r2SCAN+rVV10 gives KSr4Ti2Ta6Ru16Sn8 [I4mm] a cell volume (Z = 2) of 1492 Å³.
SevenNet-0 (machine-learned potential) gives KO3Cl phase II (remark: doubtful: it relaxed to a cell whose proportions differ from the given one's by over 8%) a unit-cell volume (hexagonal axes) of 268.5 Å³, a number of formula units Z of 3 and a volume per atom of 17.90 Å³.
DFT-PBE gives orthorhombic YPb2TaO6 [Pmm2] a cell volume (10 atoms) of 164.6 Å³.
DFT-PBEsol predicts that SrMnTiSe4 [Imma] has a unit cell volume of 700.5 Å³ and a number of atoms in the cell of 28.
DFT (r2SCAN) predicts that triclinic Na2UW2O10 [P-1] has a unit cell volume (30 atoms) of 408.3 Å³ and a volume per atom of 13.61 Å³.
HISS gives orthorhombic Ta3VCo2 [Fmm2] a conventional cell volume of 347.1 Å³ and a number of formula units Z of 4.
MACE-MPA-0 (machine-learned potential) predicts that Cs2InCrI2Cl4 [I4/mmm] has a cell volume (Z = 2) of 746.0 Å³.
optB86b-vdW predicts that monoclinic Sr2Ga [C2/m] has a volume of the unit cell (Z = 4) of 467.0 Å³.
r2SCAN+rVV10 gives HfZrNb2Se6Te2 [Pm] a volume of the conventional unit cell of 297.2 Å³ and a number of formula units Z of 1.
DFT-PBEsol gives Hg4Te3Se [P-43m] a unit cell volume of 265.4 Å³ and a number of atoms in the cell of 8.
DFT-PBEsol gives orthorhombic MoCrO4 [Cmmm] (remark: doubtful: this method may have relaxed the cell to another structure than the given one) a unit cell volume (Z = 2) of 122.4 Å³.
PBE+D4 gives tetragonal Zn2STe [P-4m2] a volume of the conventional unit cell of 95.33 Å³ and a number of formula units Z of 1.
DFT (r2SCAN) predicts that Ca3Ga2Ge2 [Immm] has a unit cell volume (14 atoms) of 335.7 Å³ and a volume per atom of 23.98 Å³.
PET-OMat-S (machine-learned potential) predicts that hexagonal MgSn5 [P-62m] has a unit cell volume of 159.8 Å³ and a number of formula units Z of 1.
DFT (r2SCAN) predicts that tetragonal GeSb2S4 [I-4m2] has a conventional cell volume (14 atoms) of 322.0 Å³ and a volume per atom of 23.00 Å³.
DFT (r2SCAN) predicts that trigonal V4In2CO [P-3m1] has a volume of the conventional unit cell (Z = 1) of 108.4 Å³.
DFT-PBEsol gives β-magnesium silicide a unit cell volume of 253.0 Å³ and a number of atoms in the cell of 12.
PET-OMat-S (machine-learned potential) predicts that orthorhombic TaVNi4 [Pmmn] has a cell volume (12 atoms) of 148.8 Å³.
r2SCAN+rVV10 gives monoclinic Cs2GeSi [C2/c] a cell volume V of 1243 Å³ and a number of atoms in the cell of 32.
GFN1-xTB (tight binding) predicts that C5Si7 [P3m1] has a cell volume (12 atoms) of 154.4 Å³.
DFT (r2SCAN) gives SrScO(BO3) [Pnma] a unit-cell volume of 350.6 Å³ and a number of atoms in the cell of 28.
PET-OMAD-S (machine-learned potential) predicts that Ge3Sn5 [P-43m] has a cell volume V of 240.3 Å³ and a number of formula units Z of 1.
r2SCAN+rVV10 gives CsPt2As2 [I4/mmm] a volume of the conventional unit cell (10 atoms) of 254.3 Å³ and a volume per atom of 25.43 Å³.
DFT-PBE gives B2 YRh [Pm-3m] a cell volume of 40.56 Å³ and a number of formula units Z of 1.
DFT (r2SCAN) predicts that Ta3GaC2 [P63/mmc] has a cell volume V of 157.3 Å³, a number of formula units Z of 2 and a volume per atom of 13.11 Å³.
DFT (r2SCAN) gives cubic Pd2AgBi [Fm-3m] a unit cell volume of 290.9 Å³ and a number of formula units Z of 4.
rev-vdW-DF2 gives rhombohedral LaTaP2I2 [R-3m] a volume of the unit cell (hexagonal axes) of 469.2 Å³ and a number of formula units Z of 3.
mBEEF gives rhombohedral Rh3In4 [R-3m] a volume of the conventional unit cell (hexagonal axes) of 380.9 Å³ and a number of formula units Z of 3.
DFT-PBEsol predicts that blue gold (AuIn2) has a unit cell volume of 280.0 Å³, a number of formula units Z of 4 and a volume per atom of 23.34 Å³.
DFT-PBEsol gives CuV4S8 [F-43m] a volume of the conventional unit cell (Z = 4) of 834.6 Å³.
DFT-PBEsol gives orthorhombic lead metastannate (PbSnO3) [Amm2] a cell volume V (Z = 2) of 141.7 Å³ and a volume per atom of 14.17 Å³.
DFT-PBE gives monoclinic TaNb3N4 [Pm] a unit cell volume of 104.5 Å³ and a number of formula units Z of 1.